Calculated properties

PbPt2O4 (P-1) was studied in r2SCAN, where its elastic constant (C44) equals 58.4 GPa, its elastic constant (C55) equals 53.9 GPa, its elastic constant (C66) equals 58.6 GPa, its elastic constant (C14) equals 15.7 GPa, its elastic constant (C15) equals -9.0 GPa and its elastic constant (C16) equals 13.6 GPa. SrCaAg4In2 (R-3m, no. 166) was studied in r2SCAN, where its electrons per atom (filled shells, Ag 4d) equals 9.8, its band centre from the Fermi level (filled shells, Ag 4d) equals -5.11 eV, its electrons per atom (filled shells, In 5s) equals 1.5, its band centre from the Fermi level (filled shells, In 5s) equals -5.72 eV, its electrons per atom (filled shells, In 5p) equals 3.0 and its band centre from the Fermi level (filled shells, In 5p) equals -2.12 eV. ZrNbC2 (R-3m, no. 166) was studied in r2SCAN, where its width of the hyperbolic range of photon energy equals 0.00 eV, its chroma C* equals 12, its lightness L* equals 62, its redness a* equals 1, its yellowness b* equals -12 and its least plasma energy over polarisations equals 5.57 eV. Within r2SCAN, Ba3RhAu (P21/m, no. 11) is found to have a states at Fermi level with spin-orbit coupling of 0.80 per eV per atom. Within MACE-MPA-0 (machine-learned potential), the neutral K vacancy (10-fold site) in K3OBr (P4/mbm, no. 127) (30-atom cell, chemical potentials of the pure elements) is found to have a formation energy of 1.0 eV. Within r2SCAN, BaRhPdSb2 (P4/nmm) is found to have a states at the Fermi level of 0.52 per eV per atom. Within r2SCAN, a La3AlCrS7(001) slab (P21, no. 4) (S termination above S and La) is found to have a surface energy of 0.8 J/m2. yttrium oxytelluride (I4/mmm, no. 139) was studied in DD-RSH-CAM, where its computed smallest direct gap equals 3.292 eV. R-niobium(V) oxide (under biaxial strain of -1% in the (010) plane) was studied in TASK, where its computed band gap equals 3.2 eV. Measurements on unstrained Nb2O5 (amorphous) find a band gap of 3.4 eV. C4H4Br2O2 (Pbca) was studied in r2SCAN+rVV10, where its mean Bader basin volume (C) equals 7.6 Å³, its mean Bader basin volume (H) equals 5.4 Å³, its mean Bader basin volume (O) equals 16.7 Å³ and its mean Bader basin volume (Br) equals 34.0 Å³. Within r2SCAN, Ba5Pt2O9(O2) (C2/c) is found to have a volume of 16 Å³/atom. Within r2SCAN+D4, BiAsO3 (Pna21, no. 33) (remark: without LO-TO splitting) is found to have a highest zone-center phonon of 739 cm-1.